Computed values

With r2SCAN with HSE06 band edges, we obtain for Zr on Y's site in Y2O2Te [I4/mmm] (remark: further charges may be stable) a zero-phonon line for hole capture in charge state 0 of 1.37 eV. With DFT-r2SCAN, we obtain for Ba2SrIn2 [P-3m1] a principal EFG component Vzz at the Ba site of -4.76 ×10²¹ V/m², an EFG asymmetry (Ba) of 0.00, an unsigned quadrupole coupling constant (QCC) of Ba of 27.1 MHz, a highest Ba NQR frequency of 13.6 MHz, a principal EFG component Vzz at the Sr site of 6.26 ×10²¹ V/m² and an EFG asymmetry (Sr) of 0.00. Calculations on BiAgP2S6 [P-1, No. 2] (T = 300 K) with r2SCAN+rVV10 yield a 50% thermal conductivity accumulation frequency at 100 nm grain size of 25 1/cm and a 90% thermal conductivity accumulation frequency at 100 nm grain size of 135 1/cm. Calculations on zinc ultraphosphate [P-1, No. 2] with DFT-r2SCAN yield a me* of 0.53 m0. With DFT-r2SCAN, we obtain for the ScYO2(01-12) surface [R-3m, No. 166] a WF of 2.84 eV. Calculations on C11H20P2O3 [P1, No. 1] with rVV10 (remark: doubtful) yield a hole conductivity effective mass (directional harmonic mean) of 7.497 m0. Calculations on Ni7Fe2 [P-31m, No. 162] with DFT-r2SCAN yield a logarithmic volume derivative of the magnetic moment of 0.56 and a bulk modulus of elasticity of 206 GPa. With DFT-HSE06, we obtain for S on the As site (S_{As}) in ScAsS3 [Pnma, No. 62] (remark: further charges may be stable) a transition level ε(-/+) measured from the VBM of 0.64 eV and a transition level ε(-/+) measured down from the CBM of 0.95 eV. With r2SCAN, from the Fermi surface, we obtain for LiSb2Te4 [R-3m, No. 166] an average plasma frequency of 3.25 eV. With r2SCAN+rVV10, we obtain for InZnBr3 [P1, No. 1] an effective mass of electrons at an angle of 19° to the crystallographic a axis of 0.45 m0, a conduction-band effective mass at 21° from the c axis of 0.66 m0 and an effective electron mass at 10° to the b* axis of 1.3 m0. With DFT-r2SCAN, we obtain for Ba2NiZnN [P4/mmm] a principal EFG component Vzz at the Ni site of -2.15 ×10²¹ V/m², an EFG asymmetry (Ni) of 0.00, an unsigned quadrupole coupling constant (QCC) of Ni of 8.43 MHz, a highest Ni NQR frequency of 4.21 MHz, a principal EFG component Vzz at the Zn site of -3.16 ×10²¹ V/m² and an EFG asymmetry (Zn) of 0.00. With vdW-DF2, we obtain for MoWSSe3 [P21/m, No. 11] (pressurized to 0.5 GPa) a me* of 0.78 m0. Calculations on ZnAgMg3 [Cmcm, No. 63] with DFT-r2SCAN yield a real part ε1 of the complex permittivity for 633 nm light of -28 and a dielectric loss factor ε″ at 633 nm wavelength of 15. With DFT-PBEsol, we obtain for Ni4ZnSb [C2/m] an average DOS within approximately ±0.2 eV of the Fermi level of 0.666 states/eV per atom, a GH of 51.81 GPa, an E_VRH of 141.9 GPa, a polycrystalline Poisson's ratio ν (Hill average) of 0.369, a longitudinal sound velocity vl (polycrystalline) of 5.117 km/s and a polycrystalline shear wave velocity of 2.331 km/s. Calculations on MgLi2GeS4 [I-4, No. 82] with G0W0 with spin-orbit coupling yield a theoretical electronic band gap of 4.99 eV. Calculations on NpYSrO6 [P-31c, No. 163] with r2SCAN shifted to the HSE06 gap + SOC yield an energy at which direct absorption first reaches 1 per micrometre of 2.93 eV, a theoretical absorption threshold measured from the band-gap energy of 0.03 eV, an energy at which direct absorption first reaches 10 per micrometre of 4.32 eV, a direct absorption coefficient at 589 nm of 0.00 per μm and an ideal solar conversion efficiency of a 0.5 micron thick PV cell without phonon-assisted absorption of 4.9 %. With r2SCAN shifted to the HSE06 gap + SOC, we obtain for InAgI4 [I-4, No. 82] a refractive index in the long-wavelength limit of 2.14, a high-frequency dielectric constant ε∞ of 4.59, a real part of the complex refractive index at 589 nm of 2.28, an optical birefringence (λ → ∞) of 0.006, a birefringence value (Δn) at λ = 589 nm of 0.007 and an energy at which direct absorption first reaches 1 per micrometre of 2.58 eV. With DD-r2SCANH with spin-orbit coupling, we obtain for Bi7O5F11 [C2, No. 5] an offset of the lowest direct gap above the band gap computed with DD-r²SCANH of 0.04 eV. Calculations on BaV2O5(SeO3) [Pnma] with r2SCAN+D3 yield a ΔHf of -2.33 eV per atom. With r2SCAN+D4, we obtain for AlTaSi [Cmcm, No. 63] an average volume per atom of 15.2 A^3/atom. With DFT-r2SCAN, we obtain for cubic rhenium trioxide [Pm-3m, No. 221] an electronic DOS at the Fermi energy of 0.21 per eV per atom. Calculations on NdSe(100) (Fm-3m)/Sb2Te2Se(0001) (R-3m) with r2SCAN+rVV10 (remark: this method failed a lab check: work of separation) yield a work of separation (WoS) of 0.749 J m-2. Calculations on BaCO3(001) (Pnma)/Ag2ZnSiS4(010) (Pc) with r2SCAN+rVV10 yield a work of separation (WoS) of 0.39 J m-2, a shortest film–substrate distance of 1.95 Å and an interface dipole of -1.66 eV. With DFT-r2SCAN, we obtain for Hf3Mn2Ga4 [C2/m] a plasma energy of 2.00 eV, a vF,rms of 2.40 ×10⁵ m/s, a figure of merit ρ0λ of 31.6 ×10⁻¹⁶ Ω m², a ħω_p,min of 1.76 eV, a ħω_p (max) of 2.38 eV and a resistivity × MFP along the best axis of 22.8 ×10⁻¹⁶ Ω m². Calculations on SnTi2HfC [P4/mmm, No. 123] with DFT-r2SCAN yield a number of electrons in occupied 5p states per Sn atom of 3.1, a Sn 5p-band center vs. EF (occupied states) of -3.48 eV, a number of electrons in occupied 2p states per C atom of 3.4 and a C 2p-band center vs. EF (occupied states) of -3.95 eV. Calculations on YMnW2O8 [P-1] with r2SCAN+U yield a bulk modulus B of 139 GPa. Calculations on BaSrAuP [F-43m] with r2SCAN+rVV10 yield a per-axis rms displacement of Ba atoms from equilibrium at 0 K of 0.041 Å, a per-axis rms displacement of Sr atoms from equilibrium at 0 K of 0.048 Å, a per-axis rms displacement of Au atoms from equilibrium at 0 K of 0.043 Å and a per-axis rms displacement of P atoms from equilibrium at 0 K of 0.059 Å. Calculations on a neutral K-site vacancy (V_{K}) in KNOF2 [Pnma, No. 62] (potassium-rich environment) with DFT-r2SCAN yield an unrelaxed defect formation energy of 7.19 eV and a net magnetic moment change Δμ of 1 μ_B. With DFT-r2SCAN, we obtain for K2TmPuO6 [Fm-3m] a net magnetisation without the 4f contribution of 0.00 μB per formula unit. Calculations on Cs2KYbF6 [Fm-3m] with DFT-HSE06 yield a theoretical electronic band gap of 6.80 eV. With WC, we obtain for the tin(0001) surface [P63/mmc, No. 194] (3.8 Å thick hydrogen-passivated film) a conduction band minimum below the vacuum level of 4.30 eV. With DFT-r2SCAN, we obtain for Au3Mg4Ge [P4/mmm, No. 123] (remark: metallic, and in good metals electrons carry most of the heat) a ratio of bulk to shear moduli (K/G) of 3.25, a longitudinal sound velocity of 3.60 km/s, a transverse elastic wave velocity vt of 1.68 km/s, an average acoustic velocity of 1.89 km/s, a Debye temperature θD of 215 K and an amorphous limit of the lattice thermal conductivity of 0.57 W/m-K.